Calculated properties

r2SCAN+D3(BJ) run on Ta2MoCB2 in Pm, monoclinic finished: volume of the conventional unit cell (Z = 1) = 68.87 Å³
PBE+D3(BJ) run on In2AlN2Sb in P3m1, trigonal finished: volume of the conventional unit cell (6 atoms) = 109.2 Å³
LDA run on Pt2CuAl3 in P4/mmm, tetragonal finished: volume of the conventional unit cell = 81.92 Å³, number of atoms in the cell = 6
r2SCAN run on MgHf2N3 in Pnma, orthorhombic finished: volume of the conventional unit cell (24 atoms) = 268.8 Å³